When In3SbSeS2 (P3m1) is calculated with r2SCAN+rVV10, the unit-cell volume (Z = 2) is 400.0 Å³. We ran DFT-PBEsol on zinc-blende CdSe and found that its cell volume V is 225.9 Å³ and its number of atoms in the cell is 8. We ran PET-MAD-S 1.6 (machine-learned potential) on rhombohedral Zn4SSe2Te (R3m) and found that its unit-cell volume (hexagonal axes, 24 atoms) is 559.4 Å³. We ran r2SCAN+rVV10 on Rb2Eu2BiSb (P4mm) and found that its volume of the conventional unit cell (Z = 1) is 262.7 Å³. When monoclinic Pd7IrGe2Si6 (Pm) is calculated with DFT-r2SCAN, the volume of the unit cell (Z = 1) is 240.4 Å³. We ran SevenNet-l3i5 (machine-learned potential) on cubic PtS (Fm-3m) and found that its cell volume V is 132.6 Å³ and its number of formula units Z is 4. We ran DFT-HSE06 on c-Zr3N4 (I-43d) and found that its unit-cell volume is 305.7 Å³, its number of formula units Z is 4 and its volume per atom is 10.92 Å³. We ran DFT-HSE06 on monoclinic Ga4InPAs4 (Cm) and found that its cell volume V is 468.6 Å³, its number of formula units Z is 2 and its volume per atom is 23.43 Å³. We ran PET-OMat-S (machine-learned potential) on orthorhombic Pt6MnMg5 (Immm) and found that its volume of the unit cell is 376.9 Å³, its number of atoms in the cell is 24 and its volume per atom is 15.71 Å³. We ran MS-B86bl on tetragonal MnCrV2 (P4/mmm) and found that its unit cell volume is 47.58 Å³ and its number of atoms in the cell is 4. We ran r2SCANh on monoclinic In2GeS4 (C2/m) and found that its unit cell volume is 311.5 Å³ and its number of formula units Z is 2. When monoclinic Hf3Ba2O8 (C2/m) is calculated with DFT-r2SCAN, the unit cell volume is 423.0 Å³, the number of formula units Z is 2 and the volume per atom is 16.27 Å³. When tetragonal SnCdRb2O4 (I-4) is calculated with DFT-r2SCAN, the cell volume V is 310.1 Å³ and the number of formula units Z is 2. We ran MACE-MPA-0 (machine-learned potential) on trigonal Cu2Ru3Ir (P-3m1) and found that its cell volume (12 atoms) is 163.3 Å³. When Mg6Zn2N (P4/mmm) is calculated with DFT-PBEsol, the volume of the conventional unit cell (Z = 1) is 155.1 Å³. We ran DFT (LDA) on 1T-SiTe2 (P-3m1) and found that its unit cell volume (3 atoms) is 78.93 Å³. When NiRh2S4 (Fd-3m) is calculated with MACE-MPA-0 (machine-learned potential), the unit-cell volume is 919.0 Å³ and the number of formula units Z is 8. We ran EAM (force field) on bcc Co and found that its unit-cell volume is 22.22 Å³, its number of atoms in the cell is 2 and its volume per atom is 11.11 Å³. We ran WC on zinc-blende ZnS (F-43m) and found that its unit cell volume is 153.6 Å³ and its number of atoms in the cell is 8. When B1 HoAs is calculated with DFT-r2SCAN, the cell volume (8 atoms) is 192.5 Å³. When trigonal SnAl2MgO6 (P-3m1) is calculated with PBE+D3(BJ), the volume of the unit cell is 112.7 Å³ and the number of formula units Z is 1. We ran DFT-r2SCAN on tetragonal Ni2TbB2C (I4/mmm) and found that its cell volume (12 atoms) is 129.2 Å³ and its volume per atom is 10.77 Å³. When tetragonal Cu3Ba2O4Cl2 (I4/mmm) is calculated with BLYP, the unit cell volume (Z = 2) is 467.9 Å³. When triclinic Fe(OH)2Cl·H2O (P1) is calculated with r2SCAN+rVV10, the unit cell volume (Z = 1) is 87.30 Å³ and the volume per atom is 9.700 Å³.